DFT results

1T-rhodium ditelluride (space group P-3m1) by r2SCAN meta-GGA → ratio of the second-greatest to the greatest of the three principal plasma energies 1, share of sunlight that a flat surface absorbs 41 %, transmittance of daylight through a film 10 nm thick 21 %, plasmonic quality −ε1/ε2 at 633 nm 0.02, reflectance at 633 nm 56 %, contrast of the reflectance between polarisations at 633 nm 10 points
Nd2O2(O2) (space group C2/m) by a thermal average over PBEsol's bands (fitted to HSE06's) → electrons' conductivity mass on HSE06's bands 0.835 mₑ
Ru-Cu-Al compound RuCuAl2 (space group P4/mmm) by r2SCAN meta-GGA → field gradient Vzz (Ru) -4.53 ×10²¹ V/m², field gradient's asymmetry (Ru) 0.00, quadrupole coupling size (Ru) 50.4 MHz, highest NQR line (Ru) 15.1 MHz, field gradient Vzz (Cu) 3.62 ×10²¹ V/m², field gradient's asymmetry (Cu) 0.00
ordered Mg0.75Hg0.25Se (space group P-43m), Se antisite on the Hg site by HSE06 hybrid DFT (remark: further charges may be stable) → transition level above valence band (+2/+1) 0.45 eV, transition level below conduction band (+2/+1) 1.88 eV, transition level above valence band (+1/0) 0.75 eV, transition level below conduction band (+1/0) 1.58 eV, transition level above valence band (0/-2) 2.08 eV, transition level below conduction band (0/-2) 0.25 eV
iron aluminum silicide Fe3Al2Si4 (space group Cmcm), neutral missing Al atom, Al-rich by r2SCAN meta-GGA → formation energy 1.21 eV
AgVO3 (space group R-3) by r2SCAN meta-GGA → rms displacement along one axis at 0 K (Ag) 0.044 Å, rms displacement along one axis at 0 K (V) 0.041 Å, rms displacement along one axis at 0 K (O) 0.059 Å
Co-Fe-Pt compound CoFePt2 (space group I-4m2) by r2SCAN meta-GGA (remark: not the ground state) → magnetic moment 0.33 μB per atom
Al/AlP(110) interface by r2SCAN meta-GGA → interface energy 1.22 J/m²
zirconium niobium carbide Zr3NbC4 (space group Cmmm), (201) slab by r2SCAN meta-GGA → surface energy 1.58 J/m²
cesium lanthanum iodide CsLa2I7 (space group Cmmm), (130) slab by band alignment in G0W0 (on r²SCAN's bands) (remark: about 0.5 eV more on a face of like energy; the crystal distorts in a learned potential) → barrier for electrons from rutile TiO2 by G0W0 at the most stable face 1.06 eV
YbSn3 (space group Pm-3m), (111) surface, 5.3 Å film by r²SCAN+D3(BJ) → work function 3.58 eV
Li-Ta-Os compound LiTa4Os5 (space group C2/m), (001) slab by r2SCAN meta-GGA → surface energy 2.93 J/m²